compound & symmetry & system & theory & remark & result \\
\hline
hexagonal Al3 Cu2 Hf3 Ir1 & P-62m & - & r2SCAN & - & intensity reflection coefficient at 450 nm 45 %; intensity reflection coefficient at 550 nm 51 %; intensity reflection coefficient at 633 nm 49 %; intensity reflection coefficient at 650 nm 49 % \\
tetragonal B2 Ga1 Ru2 & I4/mmm & - & r2SCAN & - & plasma frequency 4.78 eV; RMS Fermi velocity 5.00 ×10⁵ m/s; bulk resistivity × electron mean free path 12.2 ×10⁻¹⁶ Ω m²; minimum plasma frequency 1.53 eV; maximum Drude plasma frequency 5.75 eV; product of resistivity and electron mean free path along the most favourable axis 8.89 ×10⁻¹⁶ Ω m² \\
rhombohedral Er1 Li1 S2 & R-3m & - & r2SCAN & - & αe 1.68; conduction-band polaron binding energy 74 meV; conduction-band polaron mass 0.65 mₑ; hole–LO-phonon Fröhlich coupling αh 2.79; hole polaron stabilization energy 124 meV; average energy of the polar longitudinal-optic modes 43 meV \\
triclinic Br8 Mn1 Rb1 Sn2 & P-1 & - & HSE06 & - & maximum absolute site-projected moment within Mn spheres 4.36 μ_B \\
scheelite-type strontium molybdate(VI) & I4_1/a & La at the Sr position & r²SCAN with HSE06 band edges & further charges may be stable & (+1/0) level relative to the valence band maximum 4.01 eV; (+1/0) level's depth below the conduction band minimum 1.23 eV \\
orthorhombic Fe4 Ge1 Si3 Y2 & Amm2 & (001) biaxial strain, ε∥ = +2.4%, ε⊥ = 0 & LDA & - & DOS near EF (about ±0.2 eV) 0.789 states/eV per atom \\
monoclinic Ga2 Sc8 Ti1 & C2/m & - & r2SCAN & - & formation energy per atom -0.21 eV atom⁻¹ \\
orthorhombic Au2 V1 & Cmcm & (001) biaxial strain, ε∥ = -1.5%, ε⊥ = 0 & PBEsol+DMFT & - & maximum dynamically screened moment of a d shell in the paramagnetic state 2.132 μ_B; largest instantaneous d-shell magnetic moment 2.680 μ_B \\